Computed values

| compound | space group | functional | current spin polarization [%] |
|---|---|---|---|
| K2LiNiBr6 | R-3m | r2SCAN+U+rVV10 | 15 |